Compound & Space group & Functional & Result \\
\hline
Bi3Se4 & R-3m & r2SCAN+D4 & cell volume (hexagonal axes) 616.6 Å³; number of formula units Z 3; volume per atom 29.36 Å³ \\
SrSnO3 & Imma & rigid-ion Morse (force field) & cell volume (Z = 4) 267.6 Å³ \\